DFT-r2SCAN gives BaPdSb2 in Cmcm a lowest optical-branch frequency at the BZ center (negative for an imaginary mode) of 45.61 cm⁻¹.